Calculated properties

PBEsol+DMFT run on Mg2CoAl3 (P6_3/mmc) finished: electronic heat capacity coefficient γ = 7.554 mJ/(mol K²)
PBEsol+DMFT run on paramontroseite VO2 (Pnma) finished: electronic heat capacity coefficient γ = 27.309 mJ/(mol K²)
PBEsol+DMFT run on Ti6C3S2 (C2/m), -2% biaxial strain in the (100) plane finished: electronic heat capacity coefficient γ = 13.04 mJ/(mol K²)
PBEsol+DMFT run on La2FeRuGe2 (P-4m2), 1 + 1 superlattice finished: electronic heat capacity coefficient γ = 17.742 mJ/(mol K²)
PBEsol+DMFT run on VWAsP (Pmn21), (010) surface, 11.4 Å film finished: electronic heat capacity coefficient γ = 5.948 mJ/(mol K²)
PBEsol+DMFT run on Ti4NbCo (P4/mmm), +4.5% shear strain between [001] and [100] finished: electronic heat capacity coefficient γ = 20.832 mJ/(mol K²)
PBEsol+DMFT run on Hf4Ta2Nb2Si3Ge (C2) finished: electronic heat capacity coefficient γ = 12.90 mJ/(mol K²)
PBEsol+DMFT run on NbMoCo4 (P-3m1) finished: electronic heat capacity coefficient γ = 33.948 mJ/(mol K²)
PBEsol+DMFT run on BaCo2Ge (P6_3/mmc) finished: electronic heat capacity coefficient γ = 23.656 mJ/(mol K²)
PBEsol+DMFT run on Co4AgSe8(001) surface (F-43m), 5.0 Å film finished: electronic heat capacity coefficient γ = 45.23 mJ/(mol K²)
PBEsol+DMFT run on HfTi3S3Se5 (P3m1) finished: electronic heat capacity coefficient γ = 3.20 mJ/(mol K²)
PBEsol+DMFT run on TiTe2 (titanium(IV) telluride) (P6_3mc), free-standing 2D crystal, 1 layer finished: electronic heat capacity coefficient γ = 4.533 mJ/(mol K²)
PBEsol+DMFT run on Pt5Ni, (010) film, about 12 Å thick, with Cu for the outermost Pt finished: electronic heat capacity coefficient γ = 27.972 mJ/(mol K²)
PBEsol+DMFT run on CoNiPd2 (P-6m2) finished: electronic heat capacity coefficient γ = 114.20 mJ/(mol K²)
PBEsol+DMFT run on HfZrTi2Ge8 (Pmm2) finished: electronic heat capacity coefficient γ = 10.54 mJ/(mol K²)
PBEsol+DMFT run on Ni3AgN (Pm-3m), +3% biaxial strain in the (001) plane finished: electronic heat capacity coefficient γ = 31.460 mJ/(mol K²)